First-principles data

When RhLa2Ca (No. 166) is calculated with DFT-r2SCAN, the Re(ε) at 633 nm is -2.0 and the absorptive part ε2 of the complex permittivity for 633 nm light is 10.

When Al3Ho2Si2 (No. 12) is calculated with DFT-r2SCAN, the Re(ε) at 633 nm is 4.8 and the absorptive part ε2 of the complex permittivity for 633 nm light is 28.

We ran DFT-r2SCAN on Pt4NbCa2Ge3 (No. 115) and found that its Re(ε) at 633 nm is 4.3 and its absorptive part ε2 of the complex permittivity for 633 nm light is 17.

When Zn2MgCa5 (No. 140) is calculated with DFT-r2SCAN, the Re(ε) at 633 nm is -12 and the absorptive part ε2 of the complex permittivity for 633 nm light is 5.7.

When RhLaCa2Ba (No. 123) is calculated with DFT-r2SCAN, the Re(ε) at 633 nm is -1.5 and the absorptive part ε2 of the complex permittivity for 633 nm light is 13.

When Cu5Y4La (No. 123) is calculated with DFT-r2SCAN, the Re(ε) at 633 nm is -3.4 and the absorptive part ε2 of the complex permittivity for 633 nm light is 7.4.

We ran r2SCAN+rVV10 on Pt2TeS6 (No. 162) and found that its Re(ε) at 633 nm is 23 and its absorptive part ε2 of the complex permittivity for 633 nm light is 7.4.

When Cu4Zn5Al (C2/m) is calculated with DFT-r2SCAN, the Re(ε) at 633 nm is -19 and the absorptive part ε2 of the complex permittivity for 633 nm light is 15.

When Ag2YLa (No. 123) is calculated with DFT-r2SCAN, the Re(ε) at 633 nm is -4.4 and the absorptive part ε2 of the complex permittivity for 633 nm light is 10.

When InAgZrSc (No. 216) is calculated with DFT-r2SCAN, the Re(ε) at 633 nm is 0.85 and the absorptive part ε2 of the complex permittivity for 633 nm light is 14.

When SnInSb (No. 8) is calculated with r2SCAN+rVV10, the Re(ε) at 633 nm is -25 and the absorptive part ε2 of the complex permittivity for 633 nm light is 33.

When Ta2AcRb2O7 (No. 139) is calculated with DFT-r2SCAN, the Re(ε) at 633 nm is 2.2 and the absorptive part ε2 of the complex permittivity for 633 nm light is 0.24.

When Ni4Ca7Si13 (No. 83) is calculated with DFT-r2SCAN, the Re(ε) at 633 nm is 3.1 and the absorptive part ε2 of the complex permittivity for 633 nm light is 25.

We ran DFT-r2SCAN on Al6ScY2 (No. 191) and found that its Re(ε) at 633 nm is 3.3 and its absorptive part ε2 of the complex permittivity for 633 nm light is 20.